Simulation summary

CaC2O2N2 [R3c]; r2SCAN; calculated density 2.68 g/cm³; formation energy ΔE_cp relative to the most competing phases 6 meV atom⁻¹; cohesive energy (E_coh) 6.00 eV per atom
langbeinite-type Rb₂Mg₂W₃O₁₂; r2SCAN; calculated density 5.04 g/cm³; formation energy ΔE_cp relative to the most competing phases 12 meV atom⁻¹; cohesive energy (E_coh) 5.85 eV per atom
Mg4Ga5Al2 [P2/m]; r2SCAN; 46 component of the elastic stiffness tensor in Voigt notation 0.2 GPa
BeZn₂SSe₂ [Imm2, No. 44]; PBEsol; directional harmonic mean hole mass ⟨1/m_h*⟩⁻¹ 0.328 m_e; Hill shear modulus 36.06 GPa; VRH-averaged elastic modulus E 93.15 GPa; isotropic Poisson ratio (VRH) 0.291; isotropic aggregate V_P 5.110 km/s
Pd₁₂AuSn₃ [P4/mmm, No. 123], under uniaxial strain of -1% in the [001] direction; PET-OMat-S (machine-learned potential); cell volume per atom 16.3 Å3/atom
Pb₅Ti₅O₁₄ [P1, No. 1], N_O, 1a site (0.8, 0.89, 0.59), most favorable growth conditions for the defect; r²SCAN with HSE06 band edges (remark: further charges may be stable); E_f(q = +1, E_F = E_VBM) 0.75 eV; E_f(q = -1, E_F = E_VBM) 1.92 eV
Ca6FeN5 [P63/mcm], (10-12) surface, ending in Ca over N, Ca, N, Ca and Fe; r2SCAN; mean in-plane tensile surface stress 0.8 N/m
TaCu3Zn2 [P4/mmm]; r2SCAN; interband part of Im ε(ω) at a photon energy of 3 eV 13; interband part of Im ε(ω) at a photon energy of 5 eV 8.3
Li2MgHfS4 [I-4m2]; r²SCAN's bands fitted to HSE06's (with spin-orbit coupling); HSE06+SOC band gap of the bands used 1.70 eV
FeCo₂ [P3̄m1, No. 164]; r2SCAN; NN Fe–Co separation 2.44 Å; shortest Co–Co distance 2.45 Å
Fm-3m NiSi2(110) on Cm InGa3N4(010) [wurtzite (11-20)]; r²SCAN+rVV10 with HSE06 band edges (remark: this method failed a lab check: a barrier's change between two metals on one substrate); n-type SBH -0.09 eV; p-type SBH 2.27 eV
KMgCrTe₃ [P2₁/m, No. 11]; r²SCAN+rVV10; J_s 0.19 T
ordered Mg₀.₅Zn₀.₅S₀.₇₅Te₀.₂₅ [Amm2, No. 38], external pressure of 2 GPa; HSE06 (remark: without LO-TO splitting); highest-frequency Γ mode without LO–TO splitting 400 cm^-1
amorphous Ta₂O₅–HfO₂ (35.1 mol% Ta₂O₅, 64.9 mol% HfO₂); r²SCAN+rVV10 (remark: a learned potential made the glass); high-frequency dielectric constant 4.34; static permittivity ε_s 20.4
InIrS [Pmn2₁, No. 31]; r2SCAN; ratio of bulk to shear moduli (K/G) 1.89; longitudinal wave speed c_L 4.41 km/s; transverse wave speed c_T 2.46 km/s; v_m 2.74 km/s; Θ_D 308 K; minimum phonon thermal conductivity 0.74 W m-1 K-1
Mo₃B₂ [P4/mbm, No. 127]; isotropic Eliashberg theory in PBEsol; isotropic Eliashberg T_c 5.0 K
HgBiSb(110) slab [C2/m, No. 12]; r²SCAN+rVV10; E_vac − E_F 4.18 eV
InGaAs₂ (001) contacted by AuIn₂; r²SCAN with HSE06 band edges (remark: this method failed its lab check); n-type SBH 0.10 eV; p-type SBH 0.42 eV
Y₂RuAu [P4/mmm, No. 123], neutral Vac_Y, Y-rich limit; r2SCAN; formation energy before relaxation 3.67 eV; total moment difference (final − initial) 0.0 μB
MgHgZn2Se4 [P3m1]; PBEsol; cell volume per atom 24.8 Å3/atom
K₃Li₂Ba₃Al₄O₂(BO₃)₆F [P6̄2c, No. 190]; r2SCAN; electric field gradient V_zz at K 1.71 ×10²¹ V/m²; asymmetry parameter of the electric field gradient at K 0.92; K NQCC (absolute value) 2.49 MHz; highest ν_NQR(K) 1.41 MHz; electric field gradient V_zz at Li 0.048 ×10²¹ V/m²; asymmetry parameter of the electric field gradient at Li 0.00
Cu₇NiAl₈S₁₆ [P4̄m2, No. 115], double counting: fixed, bands: pbesol, kelvin: 600; PBEsol+DMFT at 600 K with a fixed double counting; smaller of the magnetic-ion shares of the valence and conduction band edge states in DMFT, taken as 0 when no gap exists or a wide band sets it 2 %
Ag₅In₃ [Cmmm, No. 65], Pt_Ag (site 1 of 3), 1 out of 20; r2SCAN; electronic DOS in a window of about ±0.4 eV centered on the Fermi energy 0.308 states/eV per atom
delta-ATH; r2SCAN; K_0 100 GPa [measured: Al(OH)3 (phase not stated): bulk modulus 49 GPa]
NbMo₂ [Fmmm, No. 69]; r2SCAN; 450 nm reflectance 59 %; 550 nm reflectance 60 %; 633 nm reflectance 61 %; 650 nm reflectance 62 %
cassiterite (tin(IV) oxide); PET-MAD-S 1.6 (machine-learned potential) (remark: without LO-TO splitting); highest-frequency Γ mode without LO–TO splitting 760 cm^-1 [measured: highest zone-centre phonon 782 cm⁻¹ (rutile, single crystal, B2g)]
K₃Pr₂TbSe₆ [C2/m, No. 12]; r²SCAN+rVV10 shifted to the HSE06 gap; refractive index at 589 nm normal to the ab plane 2.32; b-axis refractive index at 589 nm 2.51; refractive index for 589 nm light polarised parallel to the a-axis 2.51
CuSnBi [F4̄3m, No. 216]; r2SCAN; lowest optical-branch frequency at the BZ center (negative for an imaginary mode) 73.70 cm^-1
La₅CoGa [C2/c, No. 15]; r2SCAN; theoretical band gap E_g 0.00 eV
YAl7N8 [Cm], Mn on Y's site; r²SCAN with HSE06 band edges (remark: Its formation energy is below zero at every Fermi level, so either the crystal takes up this defect in bulk, or a competing phase that would limit it isn't listed); number of unpaired electrons (q = +2) 2; number of unpaired electrons (q = +1) 3; number of unpaired electrons (q = 0) 4; number of unpaired electrons (q = -1) 5
La₂MgNi₃As₄ [P4̄m2, No. 115]; r2SCAN; colour parameter L* 74; CIELAB red-green coordinate a* -2; CIELAB yellow-blue coordinate b* 2; chroma in the CIE L*a*b* colour space 3
Mn4Fe5 [I4/mmm]; r2SCAN; magnetic moment 0.00 Bohr magnetons per atom